DFT results

Sc4BiSe2 [P21/m], neutral Sc vacancy (8-fold site), 28-atom cell by HSE06 → DOS near EF (about ±0.4 eV) 0.509 states/eV per atom
In2PAs [P-3m1], P-3m1 order with 12% unlike pairs by LDA → DOS near EF (about ±0.4 eV) 0.418 states/eV per atom
rutile VO2, P dopant on a vanadium site, substitution level 1/8 by PBEsol → DOS near EF (about ±0.4 eV) 0.439 states/eV per atom, spin polarization near the Fermi level 70.91 %, M_tot per cell 7.99 μB, largest single-site spin moment (m_max) 0.993 μB
CdTiGa2 [P4/mmm, No. 123] by LDA → DOS near EF (about ±0.4 eV) 0.407 states/eV per atom, G_VRH 59.52 GPa, modulus of elasticity (Hill average) 152.2 GPa, second-order elastic constant C11 185.8 GPa, second-order elastic constant C12 80.39 GPa, second-order elastic constant C13 73.96 GPa
Cu3FeSe4 [P-43m] by LDA → DOS near EF (about ±0.4 eV) 0.473 states/eV per atom, spin polarization near the Fermi level 45.99 %, largest single-site spin moment (m_max) 2.499 μB, spin-orbit-induced magnetic anisotropy energy (positive for an easy axis) 0.000 meV/atom, uniaxial magnetocrystalline anisotropy constant Ku (positive for easy axis) 0.000 MJ/m³, orbital magnetic moment of the most magnetic element 0.065 μB
TiCu2 [Fd-3m, No. 227] by HISS → DOS near EF (about ±0.4 eV) 0.365 states/eV per atom, spin polarization near the Fermi level -4.16 %, largest single-site spin moment (m_max) 1.797 μB
GaAlBNAs2 [Cm] by AM05 → DOS near EF (about ±0.4 eV) 0.079 states/eV per atom
ZrTiWTe6 [P-31c, No. 163] by LDA → DOS near EF (about ±0.4 eV) 0.618 states/eV per atom
rhombohedral MoB2, Na dopant on a Mo site, substitution level 1/8 by HSE06 → DOS near EF (about ±0.4 eV) 0.192 states/eV per atom
RhPd8 [I4/mmm, No. 139], neutral vacancy on the Pd sublattice (next to 11 Pd and 1 Rh), 27-atom supercell by PBEsol → DOS near EF (about ±0.4 eV) 1.719 states/eV per atom
L12 CoPt3, Sn dopant on a Pt site, substitution level 1/24 by PBEsol → DOS near EF (about ±0.4 eV) 1.280 states/eV per atom, spin polarization near the Fermi level -46.67 %, largest single-site spin moment (m_max) 1.926 μB
Zr6NiIn2 [P-62m, No. 189] by PBEsol → DOS near EF (about ±0.4 eV) 1.148 states/eV per atom